Q: What does DFT (PBEsol) give for AuBr₂CsI in #139?
A: The volume of the unit cell (Z = 4) is 705.2 Å³.

Task: estimate the DFT (r2SCAN) result for CCa₃O₅ in #140.
Answer: volume of the unit cell (Z = 4) 394.6 Å³

Task: estimate the HSE06+D3 result for BeSe in #129.
Answer: volume of the unit cell 74.63 Å³ and number of formula units Z 2

Task: estimate the DFT (r2SCAN) result for ClKO₃ phase II in #160.
Answer: volume of the unit cell (hexagonal axes) 243.2 Å³ and number of atoms in the cell 15

Q: What does r²SCAN+rVV10 give for CuTa in #11?
A: The volume of the unit cell is 58.55 Å³, the number of formula units Z is 2 and the volume per atom is 14.64 Å³.

Q: What does DFT (r2SCAN) give for Ba₃Nb₂NpO₉ in #164?
A: The volume of the unit cell (Z = 1) is 224.2 Å³.

Task: estimate the DFT (PBEsol) result for Fe₂RuV₅ in #65.
Answer: volume of the unit cell 193.9 Å³, number of atoms in the cell 16 and volume per atom 12.12 Å³

Q: What does DFT (PBEsol) give for GeNa₂O₃ in #36?
A: The volume of the unit cell (Z = 4) is 333.6 Å³.

Q: What does DFT (PBEsol) give for Ir₄MgO₈Zn in #216 (remark: doubtful)?
A: The volume of the unit cell is 642.2 Å³ and the number of atoms in the cell is 56.

Task: estimate the DFT (PBE) result for B₂TaW in #166.
Answer: volume of the unit cell (hexagonal axes, 12 atoms) 139.5 Å³

Task: estimate the r²SCAN+rVV10 result for AgAlAu₂Te₄ in #121.
Answer: volume of the unit cell 477.1 Å³, number of formula units Z 2 and volume per atom 29.82 Å³

Task: estimate the DFT (r2SCAN) result for NiHfS2 in P3m1.
Answer: volume of the unit cell 66.88 Å³ and number of formula units Z 1